Simulation summary

r2SCAN+D4 gives 1T'''-moly disulfide a net magnetic moment of 0.00 μB/formula unit. r2SCAN predicts that ScRu2Si (space group Fm-3m) has a magnetic moment of 0.00 μB/formula unit. r2SCAN gives orthorhombic AlAuSr (space group Imm2, no. 44) a magnetic moment per formula unit of 0.00 μB. r2SCAN+rVV10 predicts that rhombohedral TlSi9 (space group R-3m, no. 166) has a magnetic moment per formula unit of 0.00 μB.